{"formula": "RhLiS2", "sg": "P-3m1", "case": "temperature: 300, bands: hse06, carriers: holes, doping: 19", "xc": "AMSET without the carriers' screening of phonons (r²SCAN's bands fitted to HSE06's, with spin-orbit coupling)", "Seebeck coefficient calculated with AMSET at room temperature and a hole concentration of 10¹⁹ cm⁻³ [μV K⁻¹]": 498}
{"formula": "RhCoLi2S4", "sg": "P2/m", "case": "temperature: 300, bands: hse06, carriers: holes, doping: 19", "xc": "AMSET without the carriers' screening of phonons (r²SCAN's bands fitted to HSE06's, with spin-orbit coupling)", "Seebeck coefficient calculated with AMSET at room temperature and a hole concentration of 10¹⁹ cm⁻³ [μV K⁻¹]": 373, "(S²σ)_max for hole doping (AMSET, T = 300 K) [μW/(cm K²)]": 23.3}
{"formula": "BaAlGeH", "sg": "P3m1", "case": "temperature: 300, bands: hse06, carriers: holes, doping: 19", "xc": "AMSET without the carriers' screening of phonons (r²SCAN's bands fitted to HSE06's, with spin-orbit coupling)", "Seebeck coefficient calculated with AMSET at room temperature and a hole concentration of 10¹⁹ cm⁻³ [μV K⁻¹]": 265}
{"formula": "tetragonal TiPbO3", "sg": "P4mm", "case": "temperature: 300, bands: hse06, carriers: holes, doping: 19", "xc": "AMSET (r²SCAN's bands fitted to HSE06's, with spin-orbit coupling)", "Seebeck coefficient calculated with AMSET at room temperature and a hole concentration of 10¹⁹ cm⁻³ [μV K⁻¹]": 237, "(S²σ)_max for hole doping (AMSET, T = 300 K) [μW/(cm K²)]": 12.2, "maximum p-type thermoelectric figure of merit at room temperature (assumed κL)": 0.27}